Crystal; Symmetry; Method; Remark; Result
BaO6PdSe2; C2/c, monoclinic; r2SCAN meta-GGA; -; "cell volume V 691.6 Å³; number of atoms in the cell 40"
Nb2SSe5Sn; P3m1, trigonal; r²SCAN+D3(BJ); -; "unit cell volume 206.2 Å³; number of formula units Z 1"
Cr3Si-type Mo3Si; -; HSE12s+SOC; -; "conventional cell volume (8 atoms) 114.3 Å³; volume per atom 14.28 Å³"
Ge4Ir2Y3; C2/m, monoclinic; r2SCAN meta-GGA; -; "cell volume 359.5 Å³; number of atoms in the cell 18"
CuInSn; P42/mmc, tetragonal; PET-OMat-S (machine-learned potential); -; "unit cell volume 132.9 Å³; number of formula units Z 2"
D022 NbPd3; I4/mmm; SCAN; -; conventional cell volume (8 atoms) 120.8 Å³
AlAs5In4PSb; Cm, monoclinic; DFT (PBEsol); -; volume of the unit cell (24 atoms) 658.4 Å³
Pd; -; GFN1-xTB (tight binding); -; "unit-cell volume 63.33 Å³; number of atoms in the cell 4; volume per atom 15.83 Å³"
Y4PdC2; Cmcm; r2SCAN meta-GGA; -; "cell volume 571.8 Å³; number of atoms in the cell 28"
Zn2SiO4; I-42d; r2SCAN meta-GGA; -; unit-cell volume (28 atoms) 316.7 Å³
Al3As3In3P2Sb; P31m, trigonal; DFT (PBEsol); -; cell volume (Z = 1) 304.6 Å³
Ca2SbSn; Amm2, orthorhombic; LAK; -; "unit cell volume 247.4 Å³; number of formula units Z 2"
Ba7O32Sr8Y; P1, triclinic; r2SCAN meta-GGA; -; "unit cell volume (Z = 1) 748.3 Å³; volume per atom 15.59 Å³"
α-AgF2; -; rev-vdW-DF2; -; "volume of the unit cell (Z = 4) 168.5 Å³; volume per atom 14.04 Å³"
beta-K3AlF6; I4/m; MACE-MPA-0 (a learned potential that was trained on PBE), at its own relaxed structure and not DFT's; -; "conventional cell volume 1602 Å³; number of formula units Z 10; volume per atom 16.02 Å³"
CrO7Pt2; P-1, triclinic; r²SCAN+rVV10; -; volume of the unit cell (Z = 16) 1714 Å³
Cd2MgSb6; F222, orthorhombic; r²SCAN+rVV10; -; "cell volume 2249 Å³; number of atoms in the cell 72; volume per atom 31.24 Å³"
Al2InNP2; I-4m2, tetragonal; MACE-MPA-0 (machine-learned potential); -; "unit cell volume 216.7 Å³; number of atoms in the cell 12"
GaSnSr; P-6m2, hexagonal; DFT-LDA; -; "volume of the conventional unit cell 159.8 Å³; number of atoms in the cell 6; volume per atom 26.63 Å³"
Ti2PdN; P63/mmc; r2SCAN meta-GGA; -; cell volume (Z = 2) 101.4 Å³
BP; Fmm2; rev-vdW-DF2; -; "volume of the unit cell (Z = 4) 132.0 Å³; volume per atom 16.50 Å³"
La3MoN6W2; C2/m, monoclinic; DFT (PBEsol); doubtful: it relaxed to a cell whose proportions differ from the given one's by over 8%; "volume of the unit cell 336.1 Å³; number of atoms in the cell 24"
In2MgS2Te2; C2, monoclinic; HSE06 hybrid DFT; -; unit cell volume (Z = 2) 433.9 Å³
Hf3Ni; I4/mmm, tetragonal; DFT (PBEsol); -; "unit cell volume (Z = 4) 292.0 Å³; volume per atom 18.25 Å³"